{"compound": "Sr2ScNbO6", "space_group": "I4/m", "method": "revTPSS", "volume of the unit cell [Å³]": 267.9, "number of atoms in the cell": 20, "volume per atom [Å³]": 13.39}
{"compound": "IrNi6Ag", "space_group": "No. 123", "method": "SevenNet-0 (machine-learned potential)", "volume of the unit cell (Z = 1) [Å³]": 97.05, "volume per atom [Å³]": 12.13}
{"compound": "Sc5AgSe8", "space_group": "No. 216", "method": "DFT-HSE06", "cell volume [Å³]": 1422, "number of formula units Z": 4}
{"compound": "BaTiNb2O8", "space_group": "No. 164", "method": "DFT-PBEsol", "unit cell volume [Å³]": 200.5, "number of atoms in the cell": 12}
{"compound": "α-bismuth trioxide", "space_group": "No. 14", "method": "r2SCAN+rVV10", "unit cell volume (20 atoms) [Å³]": 325.2}
{"compound": "ZrTiSi2Ge2", "space_group": "P2", "method": "PET-OMat-S (machine-learned potential)", "unit cell volume [Å³]": 197.4, "number of formula units Z": 2, "volume per atom [Å³]": 16.45}
{"compound": "BaSiP2O8", "space_group": "No. 12", "method": "DFT-HSE06", "unit cell volume [Å³]": 301.7, "number of atoms in the cell": 24}
{"compound": "ruthenium oxide (RuO2)", "space_group": "No. 205", "method": "GFN1-xTB (tight binding)", "conventional cell volume (12 atoms) [Å³]": 116.7, "volume per atom [Å³]": 9.721}
{"compound": "LiAgZn2", "space_group": "Fm-3m", "method": "DFT-r2SCAN", "unit cell volume (16 atoms) [Å³]": 235.4}
{"compound": "Mg2Ga2O3", "space_group": "No. 8", "method": "DFT-r2SCAN", "volume of the unit cell [Å³]": 371.0, "number of formula units Z": 4}
{"compound": "LiSbO2", "space_group": "No. 99", "method": "DFT (LDA)", "remark": "doubtful: it relaxed to a cell whose proportions differ from the given one's by over 8%", "unit-cell volume [Å³]": 53.00, "number of formula units Z": 1}
{"compound": "FeCuP6", "space_group": "No. 12", "method": "DFT-r2SCAN", "volume of the conventional unit cell (Z = 4) [Å³]": 482.6, "volume per atom [Å³]": 15.08}